Simulation summary

Crystal; Symmetry; Case; Method; Result
Co10VB3; No. 225; -; r2SCAN meta-GGA; "E_above_hull 73 meV/atom; cohesive energy 5.18 eV/atom; N(EF) 0.46 per eV per atom; band-structure Sommerfeld coefficient γ_band 15.3 mJ/(mol K²); calculated density 8.15 g/cc"
NiZr3O; No. 63; +2% biaxial strain in (001), no Poisson relaxation; PBEsol+DMFT; Sommerfeld coefficient 9.370 mJ/(mol K²)